First-principles data

r²SCAN run on Nb₂Fe₃Al intermetallic (space group P6₃/mmc), (10-13) facet finished: surface energy σ = 2.6 J m-2